Si2N2O (Cmc21), N on O's site next to a vacancy of O / PBE0 / transition level above valence band (+2/+1): 1.23 eV / transition level above valence band (+1/0): 2.27 eV / transition level above valence band (0/-1): 2.49 eV / transition level above valence band (-1/-2): 6.64 eV